formula & space group & case & method & remark & result \\
\hline
PNO & P-4 & - & DFT-PBEsol & - & volume 12.7 Å³/atom \\
Si0.78B0.22OxNy glass (N/(N+O) = 0.21) & - & - & r2SCAN+rVV10 & a learned potential made the glass; the cells have voids & harmonic heat capacity (100 K) 0.248 J/(g K); harmonic heat capacity (150 K) 0.401 J/(g K); harmonic heat capacity (200 K) 0.535 J/(g K); harmonic heat capacity (250 K) 0.651 J/(g K); harmonic heat capacity (300 K) 0.750 J/(g K); harmonic heat capacity (400 K) 0.903 J/(g K) \\
YMnCo4 & F-43m & cadmium atom occupying a manganese lattice site (Cd_Mn), on 1 of 4 sublattice sites & PBEsol+DMFT & - & largest lasting moment of a d shell in the paramagnet 3.857 μB; largest instantaneous moment of a d shell 3.956 μB \\
Pt(111)–LiYF4(101) interface & - & - & r2SCAN+rVV10 with HSE06 band edges & - & electron barrier 5.24 eV \\
CdTi5 & P-6m2 & at 10 GPa & DFT-HSE06 & without LO-TO splitting & highest zone-center phonon 312 cm-1 \\
Y3Ni7As4 & C2/m & - & DFT-r2SCAN & - & nearest neighbours (Ni–As) 2.37 Å; nearest neighbours (Y–Ni) 2.83 Å; nearest neighbours (Y–As) 2.85 Å \\
Sr2Pd4Zn5 & Fmmm & - & DFT-r2SCAN & - & bulk modulus 77 GPa \\
Sr2CuBi & Fm-3m & temperature: 300, bands: hse06, carriers: electrons, doping: 19 & strained cells' stresses (r2SCAN+rVV10) & - & longitudinal modulus, as AMSET was given it 65 GPa \\
V2WRu3 & P4/mmm & - & DFT-r2SCAN & - & formation energy -0.17 eV/atom \\
Ba3Si5 & Cmcm & - & DFT-r2SCAN & - & volume 28.1 Å³/atom \\
MnHfO4 & P2/c & - & r2SCAN+U & - & shear modulus 81.5 GPa; Young's modulus 211 GPa; Poisson ratio 0.30; density 8.03 g/cm³; hydrostatic bulk modulus 137 GPa; universal anisotropy index 3.2 \\
Bi3SbSe3 & P21/m & - & r2SCAN+SOC & - & r2SCAN gap with the coupling 0.00 eV \\
PbYCuTe3 & Cmcm & - & r2SCAN+rVV10 shifted to the HSE06 gap & - & calculated onset above band gap 0.67 eV; onset of direct absorption at 10 per μm 2.25 eV; direct absorption at 589 nm 5.2 per μm; efficiency of an ideal solar cell 0.5 μm thick by direct absorption 15.7 % \\
Sc3TeS & P21/m & - & Ziman's formula (on r2SCAN's electron-phonon coupling, with PBEsol's spin-orbit correction) & - & rise of the phonon-limited resistivity with temperature at 300 K in r2SCAN, with any correction for spin-orbit coupling 0.368 % per K \\
Pd(NO3)2 & P21/c & N(1s) photoemission peak, reference: TiN, in space group 225 & DFT-r2SCAN & - & binding energy from the valence band top 404.82 eV; initial state part of the shift 5.76 eV \\
Ti2SnO6 & P-31m & - & MACE-MPA-0 (machine-learned potential) & - & elastic constant C44 107.2 GPa; Poisson's ratio (Hill average) 0.282; longitudinal speed of sound in a polycrystal 8.007 km/s; transverse speed of sound in a polycrystal 4.410 km/s; elastic Debye temperature 654.6 K \\
HgSnSe & Cmcm & - & r2SCAN+rVV10 & - & bulk modulus 27 GPa \\
perovskite BiInO3 & Pna21 & tin atom occupying a bismuth lattice site (Sn_Bi), at the allowed chemical potentials that minimize its formation energy & r2SCAN with HSE06 band edges & - & formation energy with Fermi level at valence band top (charge +1) -0.69 eV; formation energy with Fermi level at valence band top (charge 0) 1.90 eV; formation energy with Fermi level at valence band top (charge -1) 4.06 eV \\
(2-1-16) Zr2Te3 surface & R-3 & - & DFT-r2SCAN & - & surface energy 0.54 J/m2 \\
C10H14MgN4O8 & P-1 & - & r2SCAN+rVV10 & - & electrons per atom (filled shells, H 1s) 0.5; band centre from the valence band top (filled shells, H 1s) -5.87 eV \\
Y3IrO6 & R-3 & oxygen-site vacancy (V_O), 18f site at (0.04, 0.21, 0.4) & DFT-HSE06 & - & transition level above valence band (+1/0) 0.86 eV; transition level below conduction band (+1/0) 2.99 eV \\
Y2Ir2Sn & Immm & - & DFT-r2SCAN & metallic, and in good metals electrons carry most of the heat & bulk over shear modulus 2.88; longitudinal sound speed 4.22 km/s; transverse sound speed 2.06 km/s; mean sound speed 2.31 km/s; Debye temperature 247 K; minimum lattice thermal conductivity 0.60 W/(m K) \\
MgNi2Ga & P4/mmm & - & DFT-PBEsol & - & density of states within about 0.2 eV of the Fermi level 0.555 states/eV per atom; mean Fermi velocity 4.902 10⁵ m/s; shear modulus (Hill average) 44.75 GPa; Young's modulus (Hill average) 119.5 GPa; elastic constant C11 146.2 GPa; elastic constant C12 116.2 GPa \\
CuSbTe2 & Pnma & temperature: 300, bands: hse06, carriers: holes, doping: 19 & phonons at Γ and the response to a field (r2SCAN) & - & static permittivity, as AMSET was given it 35.0; polar phonon's effective energy 13 meV \\